According to DFT (PBE), Hg2Zn2S3Te in P3m1 has a volume of the conventional unit cell of 205.5 Å³, a number of formula units Z of 1 and a volume per atom of 25.68 Å³.
According to PET-OMat-S+D3(BJ) (machine-learned potential), C7H6N4S in P-1 has a unit-cell volume of 392.3 Å³ and a number of atoms in the cell of 36.
According to MACE-MPA-0 (machine-learned potential), ScCuTe2 in R3m has a volume of the conventional unit cell (hexagonal axes, Z = 3) of 322.9 Å³.
According to DFT (PBEsol), linnaeite (Co3S4) has a unit-cell volume of 765.8 Å³ and a number of formula units Z of 8.